formula, symmetry, functional, remark, result
potassium dichloroiodate, "P21/c, monoclinic", HSE06, -, "computed smallest direct band-gap energy Eg,dir 3.50 eV; computed band gap in the presence of spin-orbit coupling 3.31 eV; computed Eg^dir (with SOC) 3.37 eV"
MgPtF6, "C2/m, monoclinic", r2SCAN+rVV10, -, "computed smallest direct band-gap energy Eg,dir 3.02 eV; computed band gap in the presence of spin-orbit coupling 2.85 eV"
PrLuSe3, "Cmcm, orthorhombic", revPBE+D3, 4f levels left out, "computed smallest direct band-gap energy Eg,dir 0.85 eV"
V4O7F5, "P1, triclinic", HSE06, -, "computed smallest direct band-gap energy Eg,dir 2.52 eV"
BaSc4Si5O17, "P21/m, monoclinic", HSE06, -, "computed smallest direct band-gap energy Eg,dir 6.49 eV; computed band gap in the presence of spin-orbit coupling 6.44 eV"
KSb2Se4, "P-1, triclinic", HSE06, -, "computed smallest direct band-gap energy Eg,dir 2.01 eV; computed band gap in the presence of spin-orbit coupling 1.60 eV"
CsAcMnTe3, "P21/m, monoclinic", HSE06, -, "computed smallest direct band-gap energy Eg,dir 2.54 eV; computed band gap in the presence of spin-orbit coupling 2.29 eV"
Ga2Si2O7, "P21/c, monoclinic", GW (G0W0@r2SCAN), -, "computed smallest direct band-gap energy Eg,dir 7.20 eV; quasi-particle pole strength at the valence band top 0.80; CBM quasiparticle weight Z 0.86; computed band gap in the presence of spin-orbit coupling 7.10 eV; computed Eg^dir (with SOC) 7.20 eV"
Y2SnS5, "Imm2, orthorhombic", HSE06, -, "computed smallest direct band-gap energy Eg,dir 2.46 eV"
selenium monosulfide, "C2, monoclinic", GW (G0W0@r2SCAN), -, "computed smallest direct band-gap energy Eg,dir 2.77 eV; quasi-particle pole strength at the valence band top 0.74; CBM quasiparticle weight Z 0.76; computed band gap in the presence of spin-orbit coupling 2.50 eV; computed Eg^dir (with SOC) 2.76 eV"
C15H9Br2NO3, P-1, HSE06, -, "computed smallest direct band-gap energy Eg,dir 2.54 eV; computed band gap in the presence of spin-orbit coupling 2.49 eV"
Sr2PuNbO6, "C2/m, monoclinic", HSE06, -, "computed smallest direct band-gap energy Eg,dir 1.75 eV"